Calculated properties

Q: What does optB86b-vdW give for KSbSe₃ [P1̄]?
A: The volume of the conventional unit cell is 302.7 Å³ and the number of formula units Z is 2.

Task: estimate the DFT (r2SCAN) result for RuLaNH₂ [P4/mmm].
Answer: volume of the conventional unit cell 55.55 Å³, number of atoms in the cell 5 and volume per atom 11.11 Å³

Q: What does DFT (r2SCAN) give for Ni₂CoB₂ [C2/m]?
A: The volume of the conventional unit cell (20 atoms) is 165.6 Å³ and the volume per atom is 8.280 Å³.

Q: What does B3LYP give for strontium lithium nitridoaluminate (LiSrAl₃N₄) [P1̄]?
A: The volume of the conventional unit cell is 419.4 Å³, the number of formula units Z is 4 and the volume per atom is 11.65 Å³.

Task: estimate the DFT (PBE) result for Zr₃Ga₂N₄ [R3̄m].
Answer: volume of the conventional unit cell (hexagonal axes) 383.9 Å³ and number of formula units Z 3

Q: What does hybrid DFT (HSE06) give for Zr₃GeO₈ [I4̄2m]?
A: The volume of the conventional unit cell (24 atoms) is 261.7 Å³ and the volume per atom is 10.90 Å³.

Q: What does EAM (force field) give for NiCoFe [Imm2]?
A: The volume of the conventional unit cell is 67.19 Å³ and the number of atoms in the cell is 6.

Task: estimate the r2SCAN+rVV10 result for InBi₃S₆ [P2₁/m].
Answer: volume of the conventional unit cell 507.0 Å³ and number of atoms in the cell 20

Task: estimate the DFT (r2SCAN) result for In₈C [P3̄m1].
Answer: volume of the conventional unit cell (72 atoms) 1884 Å³ and volume per atom 26.16 Å³

Task: estimate the r2SCAN+rVV10 result for AcKCs₂Cl₆ [P2₁/c].
Answer: volume of the conventional unit cell 739.4 Å³ and number of atoms in the cell 20

Q: What does DFT (r2SCAN) give for GaAlBSb3 [Imm2]?
A: The volume of the conventional unit cell (12 atoms) is 303.2 Å³ and the volume per atom is 25.26 Å³.

Q: What does DFT (r2SCAN) give for WNb₄Ta₂ [P1̄]?
A: The volume of the conventional unit cell (7 atoms) is 123.5 Å³.

Q: What does DFT (PBEsol) give for Ag₅CuLa₄ [Amm2]?
A: The volume of the conventional unit cell (20 atoms) is 487.7 Å³.

Q: What does DFT (r2SCAN) give for HfTl₂F₆ [C2/m]?
A: The volume of the conventional unit cell (Z = 2) is 347.9 Å³.

Task: estimate the DFT (PBE) result for ordered InP₀.₅As₀.₅ [P4̄m2].
Answer: volume of the conventional unit cell 223.1 Å³ and number of atoms in the cell 8

Task: estimate the DFT (PBE) result for HgZnTe2 [P-4m2].
Answer: volume of the conventional unit cell 133.4 Å³ and number of atoms in the cell 4

Q: What does DFT (LDA) give for L12 Pt3In [Pm-3m]?
A: The volume of the conventional unit cell is 62.12 Å³ and the number of formula units Z is 1.

Q: What does DFT (PBEsol) give for NiFe₇ [P2/m]?
A: The volume of the conventional unit cell is 87.48 Å³ and the number of atoms in the cell is 8.

Q: What does DFT (r2SCAN) give for ThMnF₈ [Amm2]?
A: The volume of the conventional unit cell (20 atoms) is 311.4 Å³.

Q: What does MACE-MPA-0 (machine-learned potential) give for Ti₂CN₄ [P3̄m1]?
A: The volume of the conventional unit cell is 74.82 Å³ and the number of atoms in the cell is 7.

Task: estimate the vdW-DF2 result for L12 Mn3Ir [Pm-3m].
Answer: volume of the conventional unit cell 53.88 Å³ and number of formula units Z 1

Task: estimate the r2SCAN+rVV10 result for Rb2NaEuCl6 [Fm-3m].
Answer: volume of the conventional unit cell (40 atoms) 1202 Å³

Task: estimate the DFT (r2SCAN) result for CeHg2 [P6/mmm].
Answer: volume of the conventional unit cell (Z = 1) 75.00 Å³ and volume per atom 25.00 Å³

Q: What does DFT (r2SCAN) give for GaSrGeH [P3m1]?
A: The volume of the conventional unit cell is 77.17 Å³ and the number of formula units Z is 1.